First-principles data

| compound | symmetry | method | result |
|---|---|---|---|
| TlInP2S6 | P-31c | r2SCAN+rVV10 | unit cell volume (20 atoms) 481.8 Å³ |
| intermetallic Ca$_{2}$YRh | Amm2 | r2SCAN+rVV10 | unit-cell volume (Z = 2) 248.8 Å³; volume per atom 31.10 Å³ |